1. wurtzite ZnTe (space group P63mc): r²SCAN+rVV10 gravimetric heat capacity (T = 300 K) 0.251 J g⁻¹ K⁻¹
2. YWB₄ (space group Pbam): DFT (r2SCAN) gravimetric heat capacity (T = 300 K) 0.314 J g⁻¹ K⁻¹
3. ordered Ga₀.₂₅Al₀.₇₅P (space group P-43m): DFT (r2SCAN) gravimetric heat capacity (T = 300 K) 0.608 J g⁻¹ K⁻¹
4. ordered BeSiAs₁.₅P₀.₅ (space group C2): DFT (r2SCAN) gravimetric heat capacity (T = 300 K) 0.487 J g⁻¹ K⁻¹